First-principles data

Formula & Space group & Case & Functional & Result & measured \\
\hline
CaPt$_2$Sn$_2$ & P2$_1$/m & - & r²SCAN & energy above hull 35 meV/atom; cohesive energy 4.80 eV/atom; states at Fermi level 0.39 per eV per atom; unenhanced Sommerfeld coefficient 4.60 mJ/(mol K²); density 9.87 g/cm³; formation energy with spin-orbit coupling -0.780 eV/atom & - \\
NiIr$_2$ & Immm & - & r²SCAN & vibrational entropy (50 K) 6.9 J/(mol K); vibrational entropy (100 K) 30.0 J/(mol K); vibrational entropy (200 K) 70.5 J/(mol K); vibrational entropy (298 K) 98.1 J/(mol K); vibrational entropy (600 K) 148.8 J/(mol K); vibrational entropy (1000 K) 186.6 J/(mol K) & - \\
La$_2$MnCo$_3$P$_4$ & P$\bar{4}$m2 & - & PBEsol+DMFT & electronic heat capacity coefficient γ 16.50 mJ/(mol K²) & - \\
ScVB$_4$ & P6/mmm & - & PBEsol+DMFT & electronic heat capacity coefficient γ 3.600 mJ/(mol K²) & - \\
ordered Hf$_{0.25}$Zr$_{0.75}$H$_2$ & I4/mmm & - & r²SCAN & mean linear thermal expansion coefficient at 300 K 5.585 10⁻⁶/K; mean Grüneisen parameter at 300 K 1.301; heat capacity at constant pressure at 300 K 29.892 J/(mol K); entropy at 298.15 K 35.49 J/(mol K) & - \\
Ta$_4$Rh & I4/m & - & PBEsol+DMFT & electronic heat capacity coefficient γ 8.555 mJ/(mol K²) & - \\
Co3Cu & Pmmn & - & PBEsol+DMFT & electronic heat capacity coefficient γ 122.72 mJ/(mol K²) & - \\
YPSe$_3$S & P$\bar{1}$ & - & r2SCAN+rVV10 & isochoric heat capacity (50 K) 48.0 J/(mol K); isochoric heat capacity (100 K) 88.8 J/(mol K); isochoric heat capacity (200 K) 123.0 J/(mol K); isochoric heat capacity (298 K) 135.6 J/(mol K); isochoric heat capacity (600 K) 145.8 J/(mol K); isochoric heat capacity (1000 K) 148.2 J/(mol K) & - \\
ScPdZn & Cmcm & - & r2SCAN, quasi-harmonic to first order, at constant pressure, with the electrons' part, if any & heat capacity at constant pressure at 300 K by r2SCAN 73.8 J/(mol K) & - \\
Hf4CoNiP2 & Pm & - & r²SCAN & energy above hull 8 meV/atom; cohesive energy 6.18 eV/atom; states at Fermi level 0.52 per eV per atom; unenhanced Sommerfeld coefficient 9.84 mJ/(mol K²); density 11.53 g/cm³; formation energy with spin-orbit coupling -0.987 eV/atom & - \\
paulmooreite (Pb$_2$As$_2$O$_5$) & - & - & r²SCAN & isochoric heat capacity (50 K) 61.2 J/(mol K); isochoric heat capacity (100 K) 106.2 J/(mol K); isochoric heat capacity (200 K) 157.5 J/(mol K); isochoric heat capacity (298 K) 183.6 J/(mol K); isochoric heat capacity (600 K) 211.5 J/(mol K); isochoric heat capacity (1000 K) 219.6 J/(mol K) & - \\
W$_6$Co$_6$C & Fd$\bar{3}$m & - & r²SCAN & energy above hull 40 meV/atom; cohesive energy 6.43 eV/atom; states at Fermi level 0.73 per eV per atom; unenhanced Sommerfeld coefficient 22.5 mJ/(mol K²); density 15.12 g/cm³; formation energy with spin-orbit coupling 0.023 eV/atom & - \\
La$_2$RhAgGa & P2$_1$/m & - & r²SCAN & energy above hull 76 meV/atom; cohesive energy 4.39 eV/atom; states at Fermi level 0.76 per eV per atom; unenhanced Sommerfeld coefficient 9.00 mJ/(mol K²); density 7.53 g/cm³ & - \\
Ca$_4$ScGa$_5$ & P4/mmm & - & r²SCAN & energy above hull 55 meV/atom; cohesive energy 3.16 eV/atom; states at Fermi level 0.42 per eV per atom; unenhanced Sommerfeld coefficient 9.9 mJ/(mol K²); density 4.00 g/cm³ & - \\
Ba$_3$Ga(BO$_3$)$_3$ & R$\bar{3}$ & - & r²SCAN & vibrational entropy (50 K) 24 J/(mol K); vibrational entropy (100 K) 86 J/(mol K); vibrational entropy (200 K) 210 J/(mol K); vibrational entropy (298 K) 309 J/(mol K); vibrational entropy (600 K) 528 J/(mol K); vibrational entropy (1000 K) 714 J/(mol K) & - \\
Ca$_8$Ir$_2$Pd & Cm & - & r²SCAN & energy above hull 70 meV/atom; cohesive energy 3.50 eV/atom; states at Fermi level 0.62 per eV per atom; unenhanced Sommerfeld coefficient 16.1 mJ/(mol K²); density 4.21 g/cm³; formation energy with spin-orbit coupling -0.297 eV/atom & - \\
potassium hafnium fluoride (K2HfF6) & C2/c & - & r²SCAN & vibrational entropy (50 K) 23.4 J/(mol K); vibrational entropy (100 K) 73.8 J/(mol K); vibrational entropy (200 K) 168.3 J/(mol K); vibrational entropy (298 K) 242.1 J/(mol K); vibrational entropy (600 K) 387.0 J/(mol K); vibrational entropy (1000 K) 498.6 J/(mol K) & - \\
CaZn$_2$ & P6/mmm & - & r²SCAN & energy above hull 28 meV/atom; cohesive energy 1.96 eV/atom; states at Fermi level 0.62 per eV per atom; unenhanced Sommerfeld coefficient 4.41 mJ/(mol K²); density 4.40 g/cm³ & - \\
Ga$_2$S$_2$Se & Imm2 & - & GGA-PBEsol & lowest optical phonon at the zone centre (negative if imaginary) 42.68 cm⁻¹; mean linear thermal expansion coefficient at 300 K 9.060 10⁻⁶/K; mean Grüneisen parameter at 300 K 0.546; heat capacity at constant pressure at 300 K 114.05 J/(mol K); entropy at 298.15 K 158.40 J/(mol K) & - \\
alpha-Sr2VO4 & I4/mmm & -1.5% biaxial strain in the (001) plane & PBEsol+DMFT & electronic heat capacity coefficient γ 29.302 mJ/(mol K²) & - \\
Fe2Ni & Pnma & - & r²SCAN & energy above hull 53 meV/atom; cohesive energy 4.69 eV/atom; states at Fermi level 0.62 per eV per atom; unenhanced Sommerfeld coefficient 4.38 mJ/(mol K²); density 8.22 g/cm³ & - \\
NbMo$_3$ & P4/mmm & - & GGA-PBEsol & entropy at 298.15 K 112.64 J/(mol K) & - \\
half-Heusler yttrium platinum antimonide (YPtSb) & - & - & GGA-PBEsol & mean linear thermal expansion coefficient at 300 K 9.464 10⁻⁶/K; mean Grüneisen parameter at 300 K 1.827; heat capacity at constant pressure at 300 K 73.20 J/(mol K); entropy at 298.15 K 115.17 J/(mol K) & - \\
MnRh$_5$In$_4$ & P4/mmm & - & r²SCAN & energy above hull 17 meV/atom; cohesive energy 4.52 eV/atom; states at Fermi level 0.25 per eV per atom; unenhanced Sommerfeld coefficient 5.8 mJ/(mol K²); density 10.69 g/cm³ & - \\
Pd$_5$Ag$_2$Bi$_2$ & C2/m & - & r²SCAN & energy above hull 92 meV/atom; cohesive energy 3.54 eV/atom; states at Fermi level 0.56 per eV per atom; unenhanced Sommerfeld coefficient 11.97 mJ/(mol K²); density 11.81 g/cm³; formation energy with spin-orbit coupling -0.080 eV/atom & - \\
Ca4MgGa & C2/c & - & r²SCAN & energy above hull 71 meV/atom; cohesive energy 2.32 eV/atom; states at Fermi level 1.00 per eV per atom; unenhanced Sommerfeld coefficient 14.10 mJ/(mol K²); density 2.06 g/cm³ & - \\
La$_2$Ru$_2$Al$_3$ & C2/m & - & r²SCAN & energy above hull 29 meV/atom; cohesive energy 5.03 eV/atom; states at Fermi level 0.55 per eV per atom; unenhanced Sommerfeld coefficient 9.03 mJ/(mol K²); density 6.40 g/cm³ & - \\
HgVSeS & R3m & - & r2SCAN+rVV10 & energy above hull 113 meV/atom; cohesive energy 3.57 eV/atom; states at Fermi level 0.35 per eV per atom; unenhanced Sommerfeld coefficient 3.28 mJ/(mol K²); density 7.22 g/cm³; formation energy with spin-orbit coupling -0.691 eV/atom & - \\
zinc(II) carbonate (ZnCO3) & Pnma & - & r²SCAN & vibrational entropy (50 K) 5.0 J/(mol K); vibrational entropy (100 K) 21.0 J/(mol K); vibrational entropy (200 K) 56.0 J/(mol K); vibrational entropy (298 K) 84.5 J/(mol K); vibrational entropy (600 K) 148.0 J/(mol K); vibrational entropy (1000 K) 204.5 J/(mol K) & ZnCO3 (R-3c): standard entropy 82.4 J/(mol K) (298.15 K) \\
MAX-phase Ti$_2$GaN & - & +2.25% uniaxial strain along [0001] & PBEsol+DMFT & electronic heat capacity coefficient γ 4.724 mJ/(mol K²) & - \\
Ti$_2$TcIr & Fm$\bar{3}$m & double counting: fixed, bands: r2scan, kelvin: 600 & r2SCAN+DMFT at 600 K with a fixed double counting & magnetic ions' share of the states at the poorer edge of the gap by DMFT, taken as 0 if there is no gap or a wide band sets it 0.00 %; electronic heat capacity coefficient by DMFT 2.0 mJ/(mol K²) & - \\
MnFe$_{14}$Ga & Cmmm & - & r²SCAN & energy above hull 37 meV/atom; cohesive energy 4.46 eV/atom; states at Fermi level 0.71 per eV per atom; unenhanced Sommerfeld coefficient 26.9 mJ/(mol K²); density 7.87 g/cm³ & - \\